Task: estimate the r2SCAN + spin-orbit coupling result for Tl2CdSnTe4 in I-42m (remark: The undoped crystal's own electrons and holes change the coefficient by 10 μV/K or more up to 10¹⁸ per cm³ at 600 K and up to 10¹⁹ at 900 K, and the second set's often at heavier doping and lower temperature too. Those values, of which some even have their sign reversed, hang on the gap, and on giving electrons and holes the same relaxation time. r2SCAN usually makes a gap too narrow. HSE06 gives these bands a gap of 0.68 eV).
Answer: S (undoped, τ ∝ 1/DOS, 300 K) -288 uV/K, S (undoped, τ ∝ 1/DOS, 600 K) -54 uV/K and S (undoped, τ ∝ 1/DOS, 900 K) 6 uV/K

Task: estimate the r2SCAN + spin-orbit coupling result for tetragonal barium strontium titanium nitride (BaSrTi₂N₄) in P4mm, No. 99 (remark: The undoped crystal's own electrons and holes change the coefficient by 10 μV/K or more up to 10¹⁸ per cm³ at 900 K, and the second set's often at heavier doping and lower temperature too. Those values hang on the gap, and on giving electrons and holes the same relaxation time. r2SCAN usually makes a gap too narrow. HSE06 gives these bands a gap of 1.83 eV).
Answer: S (undoped, τ ∝ 1/DOS, 600 K) -925 uV/K and S (undoped, τ ∝ 1/DOS, 900 K) -623 uV/K

Q: What does HSE06 + spin-orbit coupling give for monoclinic ordered AuTe₀.₅S₀.₅ in Cm, No. 8?
A: The S (undoped, τ ∝ 1/DOS, 300 K) is -73 uV/K, the S (undoped, τ ∝ 1/DOS, 600 K) is -68 uV/K and the S (undoped, τ ∝ 1/DOS, 900 K) is -66 uV/K.

Task: estimate the HSE06 + spin-orbit coupling result for rhombohedral ScAl₂CON in R-3m, No. 166.
Answer: S (undoped, τ ∝ 1/DOS, 600 K) 250 uV/K and S (undoped, τ ∝ 1/DOS, 900 K) 254 uV/K

Task: estimate the HSE06 + spin-orbit coupling result for 3R-MoSe2 in R3m.
Answer: S (undoped, τ ∝ 1/DOS, 900 K) 493 uV/K

Q: What does r2SCAN + spin-orbit coupling give for triclinic copper zinc indium sulfide (CuZn₃InS₅) in P1, No. 1 (remark: The undoped crystal's own electrons and holes change the coefficient by 10 μV/K or more up to 10¹⁸ per cm³ at 900 K, and the second set's often at heavier doping and lower temperature too. Those values hang on the gap, and on giving electrons and holes the same relaxation time. r2SCAN usually makes a gap too narrow. HSE06 gives these bands a gap of 2.18 eV)?
A: The S (undoped, τ ∝ 1/DOS, 900 K) is -694 uV/K.

Q: What does HSE06 + spin-orbit coupling give for CrB-type NbB in Cmcm?
A: The S (undoped, τ ∝ 1/DOS, 300 K) is 0 uV/K, the S (undoped, τ ∝ 1/DOS, 600 K) is -1 uV/K and the S (undoped, τ ∝ 1/DOS, 900 K) is -3 uV/K.

Task: estimate the HSE06 + spin-orbit coupling result for Ba4In6O13 in Iba2.
Answer: S (undoped, τ ∝ 1/DOS, 900 K) -764 uV/K